{"formula": "Li2PdAl", "sg": "F-43m", "xc": "DFT (LDA)", "unit cell volume [Å³]": 213.5, "number of formula units Z": 4}
{"formula": "cubic inverse perovskite Ca3SiO", "xc": "DFT (PBEsol)", "volume of the unit cell [Å³]": 101.0, "number of formula units Z": 1, "volume per atom [Å³]": 20.20}
{"formula": "AgZnGaS3", "sg": "Cm", "xc": "DFT (PBEsol)", "unit cell volume [Å³]": 244.5, "number of formula units Z": 2}
{"formula": "Nb4InC2Se", "sg": "P-6m2", "xc": "SevenNet-l3i5 (machine-learned potential)", "volume of the unit cell (8 atoms) [Å³]": 124.2}
{"formula": "Zn3CoO4", "sg": "P3m1", "xc": "r²SCAN+U", "volume of the conventional unit cell (Z = 2) [Å³]": 189.6}
{"formula": "Y8Ge3SeS4", "sg": "R-3m", "xc": "DFT (r2SCAN)", "unit cell volume (hexagonal axes) [Å³]": 1120, "number of formula units Z": 3}
{"formula": "Pd", "xc": "DFT (r2SCAN)", "volume of the unit cell [Å³]": 59.97, "number of atoms in the cell": 4}
{"formula": "CaAu5", "sg": "F-43m", "xc": "r²SCAN+rVV10", "conventional cell volume (Z = 4) [Å³]": 465.1}
{"formula": "MoPd3Se8", "sg": "R-3", "xc": "hybrid DFT (HSE06)", "unit-cell volume (hexagonal axes) [Å³]": 702.5, "number of formula units Z": 3}
{"formula": "Ba5Sc2Ti2O11F2", "sg": "I4/mmm", "xc": "DFT (r2SCAN)", "volume of the unit cell (Z = 2) [Å³]": 635.4}
{"formula": "ordered Hg0.25Cd0.75Te", "sg": "P-43m", "xc": "HSEsol", "unit cell volume (8 atoms) [Å³]": 271.6, "volume per atom [Å³]": 33.95}
{"formula": "ZrV2Nb2N5", "sg": "Imm2", "xc": "MACE-MPA-0 (machine-learned potential)", "unit cell volume (Z = 2) [Å³]": 208.8}
{"formula": "Ni2P", "sg": "Fm-3m", "xc": "DFT (PBE)", "unit cell volume [Å³]": 145.4, "number of atoms in the cell": 12}
{"formula": "VIr2", "sg": "Cmcm", "xc": "SevenNet-0 (machine-learned potential)", "unit cell volume [Å³]": 168.9, "number of atoms in the cell": 12}
{"formula": "C2H6Zn", "sg": "P21/c", "xc": "SevenNet-l3i5+D3(BJ) (machine-learned potential)", "remark": "doubtful: it relaxed to a cell whose proportions differ from the given one's by over 8%", "conventional cell volume [Å³]": 351.7, "number of atoms in the cell": 36}
{"formula": "La10CoPdBi10", "sg": "P-4", "xc": "DFT (r2SCAN)", "unit cell volume (22 atoms) [Å³]": 758.3}